| formula | space group | method | formation energy per atom [eV atom⁻¹] |
|---|---|---|---|
| Ni2Ti3V(PO4)6 | P1 | r2SCAN+U | -2.6 |